Simulation summary

[Band-to-band tunnelling model with HSE06 gap and PBE momentum matrix elements] zb-AlN layer (thickness d = 20 µm, doping N = 2 × 10¹⁵ cm⁻³): log10 of the tunnelling current at breakdown = -18.5 A/cm²
[Band-to-band tunnelling model with HSE06 gap and PBE momentum matrix elements] 32 µm of 3C-GaN, doped to 2e15 cm⁻³ (remark: an upper limit): log10 of the tunnelling current at breakdown = -20 A/cm²